Computed values

| compound | space group | theory | compression modulus [GPa] |
|---|---|---|---|
| 2H-barium manganite | #194 | r²SCAN | 94 |
| Os2 Sc3 Tl1 | #164 | r²SCAN | 137 |
| Co4 Fe3 Ge1 | #123 | r²SCAN | 201 |
| Au1 C2 Ge1 Zr4 | #187 | r²SCAN | 153 |
| Ruddlesden–Popper Sr3Zr2O7 | #36 | r²SCAN | 138 |
| Cd1 Cu2 Ge1 S2 Se2 | #42 | r²SCAN | 70 |
| N8 Sc4 Ta3 Ti1 | #166 | r²SCAN | 273 |
| GdSi2 | I41/amd | r²SCAN | 89 |
| PtAg3Zn4 | P4/mmm | r²SCAN | 120 |
| CaScGa | P4/nmm | HSE06 | 44 |
| VNi6Pt2 | C2/m | r²SCAN | 227 |
| CdGeP2 | Pna21 | r²SCAN | 73 |
| Cr3 Mn3 O16 W2 | #1 | r²SCAN+U | 126 |
| As3 Be4 K1 | #123 | CHGNet 0.3.0 (machine-learned potential) | 36 |
| C3 Hf4 N2 Sc1 | #166 | r²SCAN | 244 |
| Al1 Cs2 H6 Li1 | #164 | r²SCAN | 20 |